Computed values

When Ga2AlN2Sb (No. 156) is calculated with PBE, the conventional cell volume (Z = 1) is 102.0 Å³ and the volume per atom is 16.99 Å³.